* tetragonal TiWZn4 (#123): PBEsol density of states within about 0.2 eV of the Fermi energy 0.436 states/eV per atom, direction-averaged Drude plasma frequency 4.473 eV, ω_p (basal plane) 5.119 eV, bare c-axis plasma frequency ω_p,c 2.758 eV, orientationally averaged ρλ figure of merit 14.51 10⁻¹⁶ Ω m², product of resistivity and electron mean free path in the ab plane 11.89 10⁻¹⁶ Ω m²
* (110) tetragonal La2ScAg surface (#99), 20.1 Å thick: HSE06 density of states within about 0.2 eV of the Fermi energy 1.015 states/eV per atom
* Sc2HfIr2 (P-3m1): LAK density of states within about 0.2 eV of the Fermi energy 0.562 states/eV per atom
* tetragonal germanium phosphide: HSE06 density of states within about 0.2 eV of the Fermi energy 0.174 states/eV per atom, average Fermi velocity 17.30 10⁵ m/s
* (110) tetragonal RuNi2Cu2Al5 surface (#123), 4.2 Å thick: PBEsol density of states within about 0.2 eV of the Fermi energy 0.630 states/eV per atom
* monoclinic CuMgBi (#12): MS-PBEl density of states within about 0.2 eV of the Fermi energy 0.328 states/eV per atom
* orthorhombic NiPd4In (#65), pressurized to 6 GPa: r2SCAN+rVV10 density of states within about 0.2 eV of the Fermi energy 0.658 states/eV per atom, degree of spin polarisation around E_F -46.69 %, maximum site-projected spin moment 0.818 μ_B
* orthorhombic ScGaB2N4 (#65): PBEsol density of states within about 0.2 eV of the Fermi energy 0.160 states/eV per atom
* monoclinic Ta5Al (#12): rev-vdW-DF2 density of states within about 0.2 eV of the Fermi energy 0.828 states/eV per atom
* hcp magnesium metal (#194), uniaxial strain ∥ [11-20]: -3.6%, transverse dimensions constant: MS-B86bl density of states within about 0.2 eV of the Fermi energy 0.376 states/eV per atom, average Fermi velocity 9.191 10⁵ m/s, direction-averaged Drude plasma frequency 7.154 eV, orientationally averaged ρλ figure of merit 10.97 10⁻¹⁶ Ω m², axial stress under uniaxial loading (tensile positive) -2.682 GPa
* hexagonal Cu3Ag3Al2 (#189): HSE06 density of states within about 0.2 eV of the Fermi energy 0.214 states/eV per atom
* (010) orthorhombic MgNi2As surface (#63), 9.6 Å thick: r²SCAN density of states within about 0.2 eV of the Fermi energy 0.329 states/eV per atom
* Nb3Co (P4/mmm), on the lattice of Nb3Ru: AM05 density of states within about 0.2 eV of the Fermi energy 0.899 states/eV per atom, average Fermi velocity 3.740 10⁵ m/s, degree of spin polarisation around E_F 15.36 %, maximum site-projected spin moment 0.964 μ_B
* Ti3Te4 (C2/m), at 4.5 GPa: HSE06 density of states within about 0.2 eV of the Fermi energy 0.307 states/eV per atom
* orthorhombic ScTiB4 (#71): PBEsol density of states within about 0.2 eV of the Fermi energy 0.226 states/eV per atom, isotropic shear modulus μ (Hill approximation) 240.4 GPa, Hill Young's modulus E_H 535.1 GPa, direction-averaged Drude plasma frequency 5.092 eV, orientationally averaged ρλ figure of merit 11.95 10⁻¹⁶ Ω m², polycrystalline Poisson's ratio ν (Hill average) 0.113
* orthorhombic MoPt2 (#71), uniaxial strain ∥ [010]: -2%: r²SCAN density of states within about 0.2 eV of the Fermi energy 0.598 states/eV per atom, average Fermi velocity 5.350 10⁵ m/s, E_strain 4.943 meV per atom, axial stress under uniaxial loading (tensile positive) -5.168 GPa